DFT results

Formula & Space group & Theory & Calculated G₀W₀+SOC gap difference E$_g$(direct) − E$_g$(fundamental) [eV] \\
\hline
InZn$_2$AgS$_4$ & I-42m & G0W0 from r²SCAN (with r²SCAN's spin-orbit coupling added) & 0.00 \\